optB88-vdW gives BaIrO3 [Pm-3m] a net moment per formula unit of 0.00 μB.

rev-vdW-DF2 gives Se₄VW [P6̄m2] a net moment per formula unit of 0.86 μB.

r2SCAN+rVV10 gives CdI₂O [P3̄] a net moment per formula unit of 0.00 μB.

r2SCAN+rVV10 gives Mn₂NaSbTe [P4/nmm] a net moment per formula unit of 0.00 μB.